DFT results

crystal; symmetry; theory; result
ScNiPdAu; I-4m2; DFT (r2SCAN); "5d orbital population per Au atom (occupied states) 9.6; gold 5d band centre (filled states only, Fermi level at zero) -5.03 eV"
Ca6VO8; I4/mmm; r2SCAN+U; "formation energy relative to the convex hull 28 meV/atom; crystal density 3.36 g cm⁻³"
C2/m TaAs2(10-1) on P63mc CuI(10-10); -; r2SCAN+rVV10; "shortest film–substrate distance 2.36 angstrom; interface dipole potential 0.225 eV"
NbSb3(PO4)6; R3; DFT (r2SCAN); "bulk-to-shear modulus ratio 2.05; longitudinal speed of sound 5.33 km/s; shear-wave speed cs 2.90 km/s; Debye velocity 3.23 km/s; TD 401 K; minimum lattice thermal conductivity 1.1 W/m-K"
SrMg3Br8; R-3m; r2SCAN+rVV10; ΔE(VB1–VB2) 0.13 eV
SeI3; C2/m; r2SCAN+rVV10; "E_coh 1.77 eV/atom; crystal density 4.73 g cm⁻³; DFT+SOC formation energy -0.006 eV/atom"
Sr2MgTe3; P-3m1; PET-OMAD-S (machine-learned potential); mean atomic volume 32.3 Å3/atom
Hf7O13(CO3); P21; DFT (r2SCAN); bulk modulus B0 128 GPa